Computed values

Sc4S3 [No. 220] | DFT (r2SCAN) | crystal density 3.90 g/cm3 | E_hull (compound itself excluded from the hull) 185 meV per atom | cohesive energy Ec 5.19 eV/atom | DOS at the Fermi level 0.28 per eV per atom
Cd2Be2SSe3 [P3m1] | DFT (r2SCAN) | lowest optical-branch frequency at the BZ center (negative for an imaginary mode) 26.71 cm⁻¹
Ba3P2O2S6 [No. 164] | hybrid DFT (HSE06) | calculated lowest direct bandgap 3.06 eV | calculated electronic band gap Eg with SOC included 3.06 eV
ilmenite-type LiNbO3 [R-3], Ba substituting for Nb, 1 in 8 | DSH (remark: doubtful) | calculated largest spacing between adjacent energy levels near the Fermi level 4.206 eV [experiment: undoped LiNbO3 (R3c): band gap = 4.0 eV (approximate)]
Ta2O5–HfO2 glass (90.5 mol% Ta2O5, 9.5 mol% HfO2) | r2SCAN+rVV10 (remark: a learned potential made the glass) | volumetric mass density 7.66 g/cm3
InScPt2Ga2 [No. 164] | DFT (LDA) | electronic DOS in a window of about ±0.2 eV centered on the Fermi energy 0.459 states/eV per atom
Zr6CuAu [No. 200] | DFT (r2SCAN) | interband contribution to ε2 at 0.5 eV 72 | interband contribution to ε2 at 0.75 eV 46 | interband contribution to ε2 at 1 eV 49 | interband contribution to ε2 at 1.25 eV 41 | interband contribution to ε2 at 1.5 eV 46 | interband contribution to ε2 at 2 eV 24
beta-SbBr3 | hybrid DFT (HSE06) | calculated band gap 3.79 eV